First-principles data

Within r²SCAN, Mo2CoSn in Pmmm, no. 47 is found to have a density of 9.89 g/cm³, an energy above competing phases of 235 meV/atom, a cohesive energy of 4.58 eV/atom and a states at Fermi level of 0.68 per eV per atom.
Within r²SCAN, Ni4Zn3In in R-3m (remark: elastically unstable) is found to have a density of 9.06 g/cm³.
Na2InGaS4 in I-4 was studied in r²SCAN, where its density equals 3.024 g/cm³, its mean distance to the nearest neighbour equals 2.429 Å, its lattice constant a equals 6.400 Å, its lattice constant c equals 9.618 Å and its mean distance from the Na site to its 4 nearest neighbours equals 2.777 Å.
Within r²SCAN, Na2CuSiS2Se2 in Fmm2, no. 42 is found to have a density of 3.164 g/cm³, a mean distance to the nearest neighbour of 2.329 Å, a lattice constant a of 7.259 Å, a lattice constant b of 7.790 Å, a lattice constant c of 13.35 Å and a mean distance from the Cu site to its 4 nearest neighbours of 2.359 Å.